r2SCAN meta-GGA run on Sc6ZnIn in P4/mmm finished: volume of the conventional unit cell = 177.4 Å³, number of formula units Z = 1
GFN1-xTB (tight binding) run on Pb2SeTe in R-3m finished: volume of the conventional unit cell (hexagonal axes) = 335.2 Å³, number of formula units Z = 3
PET-OMAD-S (machine-learned potential) run on Co2N in Pnnm finished: volume of the conventional unit cell (Z = 2) = 52.76 Å³
r2SCAN meta-GGA run on LaAuSeTe in R-3m finished: volume of the conventional unit cell (hexagonal axes) = 731.7 Å³, number of atoms in the cell = 24, volume per atom = 30.49 Å³